formula & space group & method & result \\
\hline
Cl6CsKTe & F-43m, No. 216 & revPBE+D3 & volume of the conventional unit cell 1144 Å³; number of formula units Z 4 \\
AsCa16La7O48Sb8 & P1, No. 1 & r²SCANh & volume of the conventional unit cell 1109 Å³; number of atoms in the cell 80 \\
Cd5HgTe6 & P3m1 & LDA & volume of the conventional unit cell (Z = 1) 392.0 Å³; volume per atom 32.66 Å³ \\
Cu2S3SeSiZn & Ama2, No. 40 & SevenNet-0 (machine-learned potential) & volume of the conventional unit cell (Z = 4) 612.9 Å³ \\
Ba2Ca12Ga7 & P-6, No. 174 & r2SCAN & volume of the conventional unit cell 674.3 Å³; number of formula units Z 1 \\
Mo6Tc3Tl & P4/nmm, No. 129 & r²SCAN+rVV10 & volume of the conventional unit cell 323.4 Å³; number of formula units Z 2; volume per atom 16.17 Å³ \\
Ca3O6Sc2 & I4/mmm, No. 139 & r2SCAN & volume of the conventional unit cell (22 atoms) 301.2 Å³ \\
BC8 Sn & - & PBEsol & volume of the conventional unit cell (16 atoms) 501.9 Å³ \\
LiPt2Cu & P63/mmc & r2SCAN & volume of the conventional unit cell 109.3 Å³; number of formula units Z 2 \\
BrCl3O4Tb4 & P4mm, No. 99 & PBE & volume of the conventional unit cell (12 atoms) 253.1 Å³ \\
Ag2Na & Fd-3m, No. 227 & MACE-MPA-0 (machine-learned potential) & volume of the conventional unit cell (Z = 8) 528.1 Å³ \\
As2Ga2InP & P3m1, No. 156 & MACE-MPA-0 (machine-learned potential) & volume of the conventional unit cell (12 atoms) 296.1 Å³ \\
Ca2Ga2O5 & Ima2, No. 46 & r2SCAN & volume of the conventional unit cell 434.7 Å³; number of atoms in the cell 36 \\
B2Co2Sm & I4/mmm, No. 139 & r2SCAN & volume of the conventional unit cell 122.8 Å³; number of atoms in the cell 10 \\
AlGaInP3 & Imm2, No. 44 & GFN1-xTB (tight binding) & volume of the conventional unit cell (Z = 2) 277.7 Å³; volume per atom 23.14 Å³ \\
FrH2Pt & Cmcm, No. 63 & PET-MAD-S 1.6 (machine-learned potential) & volume of the conventional unit cell 389.7 Å³; number of formula units Z 4; volume per atom 24.35 Å³ \\